At the r2SCAN meta-GGA level, Bi<sub>2</sub>O<sub>2</sub>S [I4/mmm] shows an orientationally averaged clamped-ion permittivity of 9.75. According to r2SCAN+rVV10 and r2SCAN, HgCu<sub>2</sub>SiTe<sub>3</sub>S [Cm] has an orientationally averaged clamped-ion permittivity of 12.22. At the r2SCAN meta-GGA level, alpha-Sn<sub>2</sub>P<sub>2</sub>O<sub>7</sub> shows an orientationally averaged clamped-ion permittivity of 3.37. According to r2SCAN+rVV10 and r2SCAN, orthorhombic K2ZnCl4 [Pna21, no. 33] has an orientationally averaged clamped-ion permittivity of 2.53.